Computed values

* film of orthorhombic TiGe₂ (111) on tetragonal Sn (100): r2SCAN+rVV10 work per unit area to separate the interface into two free surfaces 1.11 J m⁻², shortest interfacial contact distance 2.74 Å, contact potential difference V_CPD 0.36 eV
* Nb₂Ba₃O₈ in No. 148, (011̄5) slab: r2SCAN surface energy per unit area 0.56 J m⁻²